Computed values

Compound  Space group  Method  Result
Tl2OsCl4F2  C2/m, monoclinic  r²SCAN+rVV10  Vzz(Tl) -4.62 ×10²¹ V/m²; EFG asymmetry parameter η at the Tl site 0.72; Vzz(Cl) 16.5 ×10²¹ V/m²; EFG asymmetry parameter η at the Cl site 0.16; absolute value of eQV_zz/h at the chlorine nucleus 32.5 MHz; highest Cl NQR frequency 16.3 MHz
Ag5Bi2Br12  P-1  r²SCAN+rVV10  Vzz(Bi) -17.4 ×10²¹ V/m²; EFG asymmetry parameter η at the Bi site 0.36; absolute value of eQV_zz/h at the bismuth nucleus 177 MHz; highest Bi NQR frequency 29.2 MHz
Nd3CoGaS7  P6_3, hexagonal  DFT (r2SCAN)  Vzz(Co) -9.70 ×10²¹ V/m²; EFG asymmetry parameter η at the Co site 0.36; absolute value of eQV_zz/h at the cobalt nucleus 98.5 MHz; highest Co NQR frequency 20.8 MHz; Vzz(Ga) -0.32 ×10²¹ V/m²; EFG asymmetry parameter η at the Ga site 0.21
Na2GaPaS5  Cmc2_1, orthorhombic  r²SCAN+rVV10  Vzz(Ga) -9.58 ×10²¹ V/m²; EFG asymmetry parameter η at the Ga site 0.32; absolute value of eQV_zz/h at the gallium nucleus 39.6 MHz; highest Ga NQR frequency 20.2 MHz; Vzz(Pa) 16.9 ×10²¹ V/m²; EFG asymmetry parameter η at the Pa site 0.64
Zr8Bi  I4/mmm, tetragonal  DFT (r2SCAN)  Vzz(Bi) -12.1 ×10²¹ V/m²; EFG asymmetry parameter η at the Bi site 0.00; absolute value of eQV_zz/h at the bismuth nucleus 123 MHz; highest Bi NQR frequency 20.5 MHz
La2Pd4Zn3Ga  P-4m2, tetragonal  DFT (r2SCAN)  Vzz(La) -1.52 ×10²¹ V/m²; EFG asymmetry parameter η at the La site 0.33; absolute value of eQV_zz/h at the lanthanum nucleus 7.58 MHz; highest La NQR frequency 1.61 MHz; Vzz(Ga) -2.64 ×10²¹ V/m²; EFG asymmetry parameter η at the Ga site 0.00
ordered HgGaI0.5Br0.5  Pmc2_1, orthorhombic  r²SCAN+rVV10  Vzz(I) -6.10 ×10²¹ V/m²; EFG asymmetry parameter η at the I site 0.82; absolute value of eQV_zz/h at the iodine nucleus 101 MHz; highest I NQR frequency 27.6 MHz; Vzz(Br) 4.83 ×10²¹ V/m²; EFG asymmetry parameter η at the Br site 0.39
ScHf2Pd4Si4  Immm, orthorhombic  DFT (r2SCAN)  Vzz(Sc) -1.93 ×10²¹ V/m²; EFG asymmetry parameter η at the Sc site 0.02; absolute value of eQV_zz/h at the scandium nucleus 10.3 MHz; highest Sc NQR frequency 2.20 MHz; Vzz(Hf) 10.5 ×10²¹ V/m²; EFG asymmetry parameter η at the Hf site 0.91